## Li3TeS3F in R3m, No. 160
PBEsol results
conventional cell volume (hexagonal axes): 485.1 Å³
number of atoms in the cell: 24

## NiRu2Al3 in Pmma, No. 51
r2SCAN results
unit cell volume: 153.6 Å³
number of formula units Z: 2

## CaPd4Te2 in P4_2/mnm, No. 136
r2SCAN results
volume of the conventional unit cell (14 atoms): 277.5 Å³

## BaCuPd2F8 in P-1
r²SCAN+U results
conventional cell volume: 178.9 Å³
number of atoms in the cell: 12

## Ba3Sc2O6 in R-3c, No. 167
r2SCAN results
conventional cell volume (hexagonal axes, Z = 6): 1063 Å³

## A15 Mo3Ge
LDA results
unit cell volume (8 atoms): 116.7 Å³

## Nb2CBi2 in P-3m1, No. 164
r2SCAN results
unit cell volume (5 atoms): 106.2 Å³

## Cs3Pr2YSe6 in C2/m, No. 12
r²SCAN+rVV10 results
unit cell volume: 811.9 Å³
number of atoms in the cell: 24